PET-MAD-S 1.6 (machine-learned potential) run on CuIn₅Se₈ (space group #111) finished: conventional cell volume (14 atoms) = 394.0 Å³
WC run on TaAgGe2 (space group P4/nmm) finished: unit cell volume = 132.1 Å³, number of atoms in the cell = 8